Simulation summary

Task: estimate the r2SCAN result for monoclinic Na2C2O4N8·3H2O [C2, no. 5].
Answer: nearest neighbours (O–H) 0.97 Å, nearest neighbours (O–N) 1.25 Å, nearest neighbours (N–N) 1.29 Å, nearest neighbours (C–N) 1.34 Å and nearest neighbours (Na–O) 2.35 Å

Q: What does r2SCAN+rVV10 give for Ir(001)/Mg-terminated KMgF3(001) (remark: this method failed a lab check: a work of adhesion's change between two substrates)?
A: The work of separation is 0.60 J/m², the work of adhesion (at most twice the metal's surface energy) is 0.60 J/m² and the contact angle is 146 degrees.

Q: What does r2SCAN+rVV10 give for tetragonal Ba2Sr2As2O [I4/mmm, no. 139]?
A: The density is 4.99 g/cm³, the energy above competing phases is -62 meV/atom and the cohesive energy is 4.39 eV/atom.

Task: estimate the HSE06 result for cubic FeRhCoSi [F-43m, no. 216] (ε_[001] = -2%, uniaxial).
Answer: lowest optical phonon at the zone centre (negative if imaginary) 217.6 cm⁻¹

Task: estimate the r2SCAN result for cubic TaIrGe [F-43m, no. 216].
Answer: formation energy -0.71 eV per atom

Task: estimate the r2SCAN+DMFT at 600 K with a fixed double counting result for cubic Pd2CoSb [Fm-3m, no. 225] (double counting: fixed, bands: r2scan, kelvin: 600).
Answer: magnetic ions' share of the states at the poorer edge of the gap by DMFT, taken as 0 if there is no gap or a wide band sets it 0.00 %

Q: What does r2SCAN shifted to the HSE06 gap give for triclinic Y3(BO3)S3 [P-1, no. 2]?
A: The refractive index at 589 nm (at 12° from c) is 2.35, the refractive index at 589 nm (at 16° from a) is 2.39 and the refractive index at 589 nm (at 12° from b) is 2.42.

Task: estimate the r2SCAN result for trigonal KGeO6I [P312, no. 149] (+2.4% strain along the [1-100] axis, no transverse cell relaxation).
Answer: lowest optical phonon at the zone centre (negative if imaginary) 101.6 cm⁻¹, mean electronic relative permittivity 2.921 and long-wavelength refractive index (mean over directions) 1.709

Task: estimate the r2SCAN result for rhombohedral Mg3TcRuIn5 [R3m, no. 160] (spin-restricted).
Answer: density 5.84 g/cm³ and cohesive energy 3.09 eV/atom

Task: estimate the r2SCAN result for orthorhombic TlSc2F7 [Cmmm, no. 65].
Answer: isochoric specific heat at 298 K 0.499 J/(g K)

Task: estimate the r2SCAN+rVV10 result for tetragonal RbMnP [P4/nmm, no. 129].
Answer: volume 24.1 Å³ per atom

Q: What does r2SCAN+rVV10 give for trigonal HoYGeI2 [P3m1, no. 156] (remark: 4f levels left out)?
A: The energy above hull is 2 meV/atom, the density is 5.98 g/cm³ and the formation energy with spin-orbit coupling is -1.423 eV/atom.